InSnBi [I4_1md] by r2SCAN with the coupling to phonons → electronic heat capacity coefficient γel (r2SCAN functional) 6.76 mJ/(mol K²)
cubic Mn3B7O13Br boracite by r2SCAN+U → nearest-neighbour bond length d(B–O) 1.43 Å, nearest-neighbour bond length d(Mn–O) 2.11 Å, nearest-neighbour bond length d(Mn–Br) 3.07 Å
SnBrCl [Pnma], (100) surface, outermost layer Cl, subsurface Sn by r2SCAN+rVV10 → change in distance of the outermost Cl atoms from the slab midplane on relaxation 0.07 Å
Y2Pt3NiGe4 [C222], Al atom occupying a Ge lattice site (site 2 of 3), 1 out of 12 by r2SCAN → near-Fermi-level density of states (DOS, window half-width ≈ 0.4 eV) 0.497 states/eV per atom